Calculated properties

LDA run on MgCd2Zn3Te6 (P3m1) finished: cell volume (Z = 1) = 359.1 Å³
PBEsol run on Cs2CaCl4 (I4/mmm, #139) finished: conventional cell volume = 482.7 Å³, number of formula units Z = 2
r2SCAN run on Ni2CuAl3 (Cmmm) finished: cell volume (Z = 2) = 145.0 Å³, volume per atom = 12.08 Å³
PBEsol run on Co4N3 (I4/mmm) finished: volume of the unit cell = 113.7 Å³, number of formula units Z = 2
optB86b-vdW run on HoB (Cmcm, #63) finished: unit cell volume (8 atoms) = 139.4 Å³
r2SCAN run on Al4CN2O (I-42m, #121) finished: volume of the conventional unit cell (16 atoms) = 172.7 Å³
SCAN run on VCo (Pm-3m, #221) finished: unit cell volume (2 atoms) = 24.15 Å³
HISS run on Ni7Si (P-6m2, #187) (remark: doubtful: the cell isn't fully relaxed) finished: cell volume = 91.73 Å³, number of formula units Z = 1
r2SCAN run on Zr2Ti3Si4 (P41212, #92) finished: cell volume = 583.9 Å³, number of atoms in the cell = 36
r2SCAN run on Mg3LuSc2N3O3 (C2/m, #12) finished: unit cell volume (24 atoms) = 264.0 Å³
HSE06 run on SrTa2O6 (P-31m) finished: volume of the unit cell = 130.6 Å³, number of atoms in the cell = 9, volume per atom = 14.51 Å³
SevenNet-l3i5 (machine-learned potential) run on MnFe2Pd4Co5 (Pmm2, #25) finished: conventional cell volume (12 atoms) = 154.4 Å³, volume per atom = 12.87 Å³